Computed values

orthorhombic K2Mo2O5(SeO3)2 in Pnma, #62 by r²SCAN → computed band gap 3.07 eV
WTeSe on HfS2 by HSE06 with r2SCAN's spin-orbit shift → computed lower sheet's gap 2.007 eV, computed upper sheet's gap 1.493 eV
tetragonal LaOBr (001) on cubic PbS (100) by r2SCAN+rVV10 → work of separation 0.320 J/m², shortest distance across 3.27 Å, interface dipole -0.170 eV
MoSi/a-HfO2 interface by r2SCAN with HSE06 band edges (remark: a learned potential made the glass; doubtful) → hole barrier 3.83 eV
orthorhombic Nd2WO6 in P2_12_12_1, #19 by r²SCAN → mean on site force constant (Nd) 211 N/m, mean on site force constant (W) 629 N/m, mean on site force constant (O) 210 N/m
chalcopyrite MgGeAs2, T/K = 600 by r²SCAN → median free path (heat carriers) 79 nm, median speed (heat carriers) 2.5 km/s, median lifetime (heat carriers) 29 ps
RbNiIO6 in P312 by r²SCAN → field gradient Vzz (O) -14.1 ×10²¹ V/m², field gradient's asymmetry (O) 0.72, quadrupole coupling size (O) 8.72 MHz, highest NQR line (O) 2.42 MHz
LaFeBN in P4/nmm by r²SCAN → computed band gap 0.00 eV
Ni2Cu3Be4Ga in P4/mmm by r²SCAN → bulk modulus 159 GPa
rhombohedral Ba2PBr in R-3m, #166 by derived from diffusion Monte Carlo on cohesion (with LDA's fixed nodes) and from the RPA on formation and cohesion (on r2SCAN's orbitals) → shortfall of the RPA's cohesive energy 0.14 eV per atom
tetragonal FePt2Ag in P4/mmm, #123 by GGA-PBEsol → lowest optical phonon at the zone centre (negative if imaginary) 79.25 cm⁻¹
SrCaHf2N4 in P4mm, -0.8% biaxial strain in the (001) plane by PET-OMAD-S (machine-learned potential) → volume 15.7 Å³/atom
tetragonal YBi2Cu2O4Se2 in I4/mmm, #139 by r²SCAN → states at the Fermi level 0.21 per eV per atom
brookite TiO2 in Pbca by HSE → computed smallest direct gap 3.788 eV, median energy of the optical transitions 7.116 eV [observed: band gap 3.2 eV (brookite, approximate)]
tetragonal MgCoGa in P4/nmm, #129 by HSE → formation energy -0.02 eV/atom
tetragonal Sr4Ir4CdInSi2 in I4mm, #107 by OFR2 → volume 23.9 Å³/atom
hexagonal HfZn2 in P6_3/mmc, #194 by r²SCAN → electrons per atom (filled shells, Hf 5d) 3.7, band centre from the Fermi level (filled shells, Hf 5d) -1.91 eV, electrons per atom (filled shells, Zn 3d) 9.9, band centre from the Fermi level (filled shells, Zn 3d) -7.27 eV
LiReF6 in R-3 by r²SCAN → magnetic moment 0.25 μB/atom
tetragonal V4Mo3Co in P4/mmm, #123 by SCAN+rVV10 → density of states within about 0.2 eV of the Fermi level 0.756 states/eV per atom, spin polarisation near the Fermi level 24.59 %, largest spin moment on one atom 1.515 μB
rhombohedral Cd3Zn2S4Te in R3m, #160 by GGA-PBEsol → lowest optical phonon at the zone centre (negative if imaginary) 28.02 cm⁻¹, mean lattice thermal conductivity at 300 K 6.998 W/(m K), lattice thermal conductivity across the c axis at 300 K 8.039 W/(m K), mean lattice thermal conductivity at 300 K with a single isotope of each element 7.213 W/(m K)
orthorhombic Ag2O3 in Fdd2, #43 by r2SCAN+U → density 7.00 g/cm³ [observed: density 7.084 g/cm³]
Aurivillius-phase BaBi2Ta2O9(001) in I4/mmm, #139, terminated by 2 O, with Ta beneath, from the bulk band edges by r²SCAN → surface ionization energy 6.66 eV
perovskite NaSbO3 in Pnma, #62 by r²SCAN → density 5.67 g/cm³, energy above competing phases 49 meV/atom, cohesive energy 4.17 eV/atom [observed: NaSbO3 (brizziite, R-3): density 4.95 g/cm³ (calculated from X-ray cell)]
rhombohedral LaZr3F15 in R3m, #160, mobile electrons by HSE06 with spin–orbit coupling (remark: The electrons are so heavy that they may hop rather than move in bands, which the calculation assumes) → Seebeck coefficient at 600 K (doping 1e+18 per cm³) -831 μV/K, Seebeck coefficient at 600 K (doping 1e+19 per cm³) -632 μV/K, Seebeck coefficient at 600 K (doping 1e+20 per cm³) -434 μV/K, Seebeck coefficient at 600 K (doping 1e+21 per cm³) -234 μV/K
cubic NiAlP in F-43m, #216 by HISS → lowest optical phonon at the zone centre (negative if imaginary) 277.3 cm⁻¹
rhombohedral KTlSr2Cl6 in R3, #146 by r2SCAN+rVV10 → nearest neighbours (Sr–Cl) 2.85 Å, nearest neighbours (K–Cl) 3.10 Å, nearest neighbours (Tl–Cl) 3.17 Å
cubic V3Fe in Pm-3n, #223, neutral vacancy on the Fe sublattice, in the iron-rich limit by r²SCAN → formation energy 3.42 eV
monoclinic Y2IrZn in P2_1/m, #11 by r²SCAN → elastic constant (C44) 26.9 GPa, elastic constant (C55) 21.9 GPa, elastic constant (C66) 33.3 GPa, elastic constant (C15) 6.0 GPa, elastic constant (C25) 0.6 GPa, elastic constant (C35) 4.3 GPa
hexagonal Ta5Al3B in P6_3/mcm, #193 by r²SCAN → bulk modulus 195 GPa
1T-VTe2, -4.5% equibiaxial strain in (0001) by rVV10 → density of states within about 0.2 eV of the Fermi level 0.643 states/eV per atom, mean Fermi velocity 2.953 10⁵ m/s, spin polarisation near the Fermi level 3.02 %, largest spin moment on one atom 0.901 μB, energy relative to the unstrained cell 16.32 meV/atom, mean in-plane stress, positive in tension -2.466 GPa
triclinic C6H8Li2O4 in P-1, #2 by HSE → computed least direct gap 6.70 eV, computed band gap with spin-orbit coupling 6.70 eV
rhombohedral Ca4Ag3 in R-3m, #166 by r²SCAN → plasma frequency 3.73 eV, rms Fermi velocity 3.88 ×10⁵ m/s, resistivity times mean free path 17.0 ×10⁻¹⁶ Ω m², lowest plasma frequency 3.56 eV, highest plasma frequency 3.82 eV, resistivity times mean free path along best axis 16.2 ×10⁻¹⁶ Ω m²